{"compound": "PtTiS3Se", "space_group": "P3m1, No. 156", "method": "optPBE-vdW", "cell volume V [Å³]": 122.7, "number of formula units Z": 1}
{"compound": "CdNSe3", "space_group": "R-3, No. 148", "method": "rVV10", "cell volume V (hexagonal axes, 30 atoms) [Å³]": 660.6}
{"compound": "Al2CuS3I", "space_group": "Cm, No. 8", "method": "PBEsol", "cell volume V (Z = 2) [Å³]": 304.3}
{"compound": "In2Se2S", "space_group": "P61", "method": "r2SCAN+rVV10", "cell volume V (Z = 6) [Å³]": 829.8}
{"compound": "aluminum arsenide (AlAs)", "method": "PET-MAD-S 1.6 (machine-learned potential)", "cell volume V (8 atoms) [Å³]": 183.4}
{"compound": "ScReAl intermetallic", "space_group": "Imma, No. 74", "method": "r2SCAN", "cell volume V [Å³]": 205.4, "number of formula units Z": 4, "volume per atom [Å³]": 17.12}
{"compound": "Pt2S2SeTe", "space_group": "P3m1, No. 156", "method": "r2SCAN+rVV10", "cell volume V (12 atoms) [Å³]": 250.0}
{"compound": "scandium hafnium nitride (ScHf3N4)", "space_group": "Pm-3m, No. 221", "method": "r2SCAN", "cell volume V [Å³]": 91.68, "number of formula units Z": 1, "volume per atom [Å³]": 11.46}
{"compound": "lithium cobalt molybdenum chloride (LiCoMoCl6)", "space_group": "P321, No. 150", "method": "r2SCAN+U+rVV10", "cell volume V (18 atoms) [Å³]": 378.2, "volume per atom [Å³]": 21.01}
{"compound": "TiGeSb", "space_group": "P4/nmm", "method": "SevenNet-0 (machine-learned potential)", "cell volume V [Å³]": 114.4, "number of formula units Z": 2}
{"compound": "NiRu2Te6", "space_group": "P-3", "method": "r2SCAN", "cell volume V (Z = 4) [Å³]": 808.9, "volume per atom [Å³]": 22.47}
{"compound": "Al5In3P6As2", "space_group": "R3m, No. 160", "method": "GFN1-xTB (tight binding)", "cell volume V (hexagonal axes) [Å³]": 1119, "number of formula units Z": 3, "volume per atom [Å³]": 23.31}
{"compound": "ruthenium germanide (RuGe)", "space_group": "Pm-3m, No. 221", "method": "PBEsol", "cell volume V [Å³]": 27.01, "number of formula units Z": 1, "volume per atom [Å³]": 13.51}
{"compound": "Ag3AsS4", "space_group": "Pmn21", "method": "PET-OMAD-S (machine-learned potential)", "cell volume V [Å³]": 348.1, "number of formula units Z": 2}
{"compound": "thallium tin zinc telluride (Tl2SnZn2Te4)", "space_group": "C2/m, No. 12", "method": "PET-OMAD-S (machine-learned potential)", "cell volume V [Å³]": 540.7, "number of formula units Z": 2, "volume per atom [Å³]": 30.04}
{"compound": "V6PdBe intermetallic", "space_group": "Pm-3, No. 200", "method": "r2SCAN", "cell volume V (Z = 1) [Å³]": 104.6}
{"compound": "Zr2PS2", "space_group": "C2/m, No. 12", "method": "HSE06+D3(BJ)", "cell volume V [Å³]": 196.4, "number of atoms in the cell": 10}
{"compound": "PtO", "space_group": "P42/m", "method": "PBEsol", "cell volume V [Å³]": 189.7, "number of atoms in the cell": 16}
{"compound": "NbCoIrSi2", "space_group": "I-4m2", "method": "HSE12", "cell volume V (10 atoms) [Å³]": 136.2}
{"compound": "thallium lead fluoride (TlPbF3)", "space_group": "Pnma, No. 62", "method": "r2SCAN+rVV10", "cell volume V [Å³]": 399.0, "number of atoms in the cell": 20}
{"compound": "BaZnBi2 intermetallic", "space_group": "I4/mmm, No. 139", "method": "r2SCAN+rVV10", "cell volume V [Å³]": 505.6, "number of atoms in the cell": 16}
{"compound": "strontium titanium oxide (SrTiO3)", "space_group": "R3c, No. 161", "method": "LDA", "cell volume V (hexagonal axes) [Å³]": 345.2, "number of atoms in the cell": 30}
{"compound": "magnesium yttrium nitride (MgY3N)", "space_group": "Pm-3m, No. 221", "method": "HSE06", "cell volume V [Å³]": 116.2, "number of formula units Z": 1, "volume per atom [Å³]": 23.25}
{"compound": "manganese iridium silicide (MnIrSi)", "space_group": "Pnma, No. 62", "method": "PET-OMat-S (machine-learned potential)", "cell volume V (12 atoms) [Å³]": 168.3, "volume per atom [Å³]": 14.03}